Computed values

[r2SCAN with HSE06 band edges] Ca4NiO6 (space group R-3c), H_i defect, assuming phase equilibrium with the bulk decomposition products: formation energy with Fermi level in mid gap = 0.69 eV